Formula; Space group; Method; Polycrystalline shear modulus in the Voigt-Reuss-Hill approximation [GPa]; Young's modulus (Voigt–Reuss–Hill average) [GPa]; Elastic stiffness coefficient c11 [GPa]; Elastic stiffness coefficient c12 [GPa]; Elastic stiffness coefficient c13 [GPa]; Elastic stiffness coefficient c33 [GPa]
CoPt12Pd3; P4/mmm; EAM (force field); 67.49; 187.6; 351.0; 255.5; 251.7; 335.5